DFT results

La₂SiCl₂ (P3̄m1); r2SCAN+rVV10; convex hull distance ΔE_hull 14 meV atom⁻¹; cohesive energy E_c 5.09 eV per atom; density 4.33 g/cm^3
AgPt₂Mg₅ (Pbam); r²SCAN; EFG V_zz (Ag) -1.17 ×10²¹ V/m²
PdY₂BaO₅ (P4/mbm), 600 K; r²SCAN; 100 × F_cubic/F_harmonic at classical thermal displacements 21; percent 4-phonon contribution to τ⁻¹ of heat-carrying phonons 17; wave-like tunneling share of κ_L in percent 34
(201̄) SmK₂P₂S₇ surface (C2), top layer S, then SmS₃; r2SCAN+rVV10 (remark: 4f levels left out); mean in-plane tensile surface stress 0.1 N/m
Ta₃GdO₉ (P2₁/m); Boltzmann equation in the hybrid HSE06; proportion of lattice thermal conductivity due to interband phonon tunnelling at room temperature (Boltzmann transport, HSE06) 14.00 %; mode-averaged phonon linewidth normalized by frequency at room temperature with the HSE06 hybrid functional 2.6 %
Rh₃Cr₂ (I4/mmm); r²SCAN; elastic stiffness constant C11 389 GPa; elastic stiffness constant C12 65.4 GPa; elastic stiffness constant C13 150 GPa; elastic stiffness constant C33 297 GPa; elastic stiffness constant C44 158 GPa; elastic stiffness constant C66 76.5 GPa
alpha-MoCuO₄; r²SCAN; energy separation between the spin-up and spin-down valence band maxima 0.25 eV; opposite-spin CBM relative to the overall CBM 0.17 eV
orthorhombic NiSi(001)/HfO₂(100) (Pca2₁); r2SCAN+rVV10 (remark: this method failed a lab check: work of separation); ideal work of separation (W_sep) 1.62 J m⁻²
C₁₁H₁₂Cl₂N₂S₂ (Fdd2); r2SCAN+rVV10; calculated VBM–CBM gap 3.03 eV
LiVP2O7 (P21); r2SCAN+U and HSE06; elastic stiffness constant C11 155 GPa; elastic stiffness constant C12 41.7 GPa; elastic stiffness constant C13 48.0 GPa; elastic stiffness constant C22 120 GPa; elastic stiffness constant C23 52.4 GPa; elastic stiffness constant C33 132 GPa
KPdS₂O₈ (C2/m); HSE; size of the largest magnetic moment inside any palladium atomic sphere 0.65 μ_B
Pt₄Ti₂HfSb₄ (I4̄2m); r²SCAN; 1D u_rms(Hf) at 0 K 0.028 Å; 1D u_rms(Ti) at 0 K 0.041 Å; 1D u_rms(Pt) at 0 K 0.030 Å; 1D u_rms(Sb) at 0 K 0.033 Å